{"compound": "cubic BaK3", "space_group": "Fm-3m", "method": "DFT-LDA", "volume of the unit cell (Z = 4) [Å³]": 967.3}
{"compound": "U3HfSb5", "space_group": "P63/mcm", "method": "r2SCAN+rVV10", "volume of the unit cell [Å³]": 465.7, "number of atoms in the cell": 18}
{"compound": "α-HScO2", "space_group": "Pnma", "method": "DFT (PBE)", "unit-cell volume [Å³]": 161.5, "number of atoms in the cell": 16}
{"compound": "cubic perovskite potassium manganese fluoride", "method": "r2SCAN meta-GGA", "volume of the conventional unit cell [Å³]": 72.83, "number of atoms in the cell": 5}
{"compound": "Fe3Pd13", "space_group": "P4/mmm", "method": "r2SCAN meta-GGA", "unit cell volume [Å³]": 232.6, "number of atoms in the cell": 16, "volume per atom [Å³]": 14.54}
{"compound": "tetragonal ordered In0.2Ga0.8N", "space_group": "I-4m2", "method": "PET-OMat-S (machine-learned potential)", "volume of the unit cell (20 atoms) [Å³]": 251.1}
{"compound": "monoclinic AlCu2Mg", "space_group": "C2/m", "method": "PET-OMAD-S (machine-learned potential)", "unit cell volume (Z = 2) [Å³]": 110.0}
{"compound": "tetragonal Rh2FeNb", "space_group": "P4/mmm", "method": "r2SCAN meta-GGA", "cell volume (4 atoms) [Å³]": 57.00, "volume per atom [Å³]": 14.25}